Calculated properties

Q: What does PBEsol+DMFT give for Zr5CrN6 [C2/m] (on the lattice of Ti5CrN6)?
A: The electronic specific heat coefficient is 23.72 mJ/(mol K²).

Task: estimate the PBEsol+DMFT result for Sc2CoIn [P4/mmm] (biaxial ε_∥ = -1%, (100) plane).
Answer: electronic specific heat coefficient 12.696 mJ/(mol K²)

Q: What does PBEsol+DMFT give for IrRhCoNi [R3m]?
A: The electronic specific heat coefficient is 35.500 mJ/(mol K²).

In experiments on Co2B (I4/mcm), the Sommerfeld coefficient is 13.401 mJ/(mol K²).
Q: What does PBEsol+DMFT give for Co2B [I4/mcm]?
A: The electronic specific heat coefficient is 32.31 mJ/(mol K²).

Task: estimate the PBEsol+DMFT result for PtCo8 [I4/mmm].
Answer: electronic specific heat coefficient 113.49 mJ/(mol K²)

Q: What does PBEsol+DMFT give for the Sc5Co(1 0 0) surface [C2/m] (5.1 Å thin film)?
A: The electronic specific heat coefficient is 22.698 mJ/(mol K²).

Task: estimate the PBEsol+DMFT result for Co2CuAg3Al4 [Amm2].
Answer: electronic specific heat coefficient 168.5 mJ/(mol K²)

Task: estimate the PBEsol+DMFT result for Co6InGa3Al2 [Cm].
Answer: electronic specific heat coefficient 24.46 mJ/(mol K²)

Q: What does PBEsol+DMFT give for TiTeSe2S2 [P-1]?
A: The electronic specific heat coefficient is 0.318 mJ/(mol K²).

Experiment gives unstrained Mo6Se8 (Chevrel, R-3) a Sommerfeld coefficient of 44 mJ/(mol K²) (heat capacity).
Task: estimate the PBEsol+DMFT result for Mo3Se4 [R-3m] (keeping the Bi3Se4 lattice).
Answer: electronic specific heat coefficient 19.915 mJ/(mol K²)

Q: What does PBEsol+DMFT give for FeCo2Ge4 [C2/m] (ε_biax = +2.4% in the (001) plane, all other strains zero)?
A: The electronic specific heat coefficient is 25.550 mJ/(mol K²).

Task: estimate the PBEsol+DMFT result for the AuNiBi2(10-10) surface [P-3m1] (3.8 Å thin film).
Answer: electronic specific heat coefficient 3.040 mJ/(mol K²)

Q: What does PBEsol+DMFT give for ZrFe6Ge6 [P6/mmm] (remark: not the ground state)?
A: The electronic specific heat coefficient is 176.0 mJ/(mol K²).

Q: What does PBEsol+DMFT give for TaNbSe2S2 [Cm] (1 + 1 superlattice)?
A: The electronic specific heat coefficient is 8.430 mJ/(mol K²).

Q: What does PBEsol+DMFT give for RuNiMgGa [F-43m] (keeping the RuNiZnGa lattice)?
A: The electronic specific heat coefficient is 4.240 mJ/(mol K²).

Q: What does PBEsol+DMFT give for MgZr4Co5 [P4/mmm] (keeping the MgTi4Co5 lattice)?
A: The electronic specific heat coefficient is 27.30 mJ/(mol K²).

Q: What does PBEsol+DMFT give for Co2PtNi2Al5 [P4mm] (P4mm order with 9% unlike pairs)?
A: The electronic specific heat coefficient is 13.68 mJ/(mol K²).

Task: estimate the PBEsol+DMFT result for Fe6ScAlN [P4mm] (periodic 1/1 multilayer).
Answer: electronic specific heat coefficient 164.43 mJ/(mol K²)

Task: estimate the PBEsol+DMFT result for ZrTiZn10 [C2/m].
Answer: electronic specific heat coefficient 13.10 mJ/(mol K²)

Q: What does PBEsol+DMFT give for CoIrPt2Cu2 [C2/m]?
A: The electronic specific heat coefficient is 62.76 mJ/(mol K²).

Q: What does PBEsol+DMFT give for MoNi3Cu4 [P-4m2]?
A: The electronic specific heat coefficient is 42.584 mJ/(mol K²).

Task: estimate the PBEsol+DMFT result for Co2AgNi5 [P2] (biaxial ε_∥ = -0.75%, (001) plane).
Answer: electronic specific heat coefficient 202.96 mJ/(mol K²)

Q: What does PBEsol+DMFT give for NbVCo2Sb2 [P-4m2]?
A: The electronic specific heat coefficient is 98.70 mJ/(mol K²).

Task: estimate the PBEsol+DMFT result for TiW3 [P4/mmm].
Answer: electronic specific heat coefficient 8.440 mJ/(mol K²)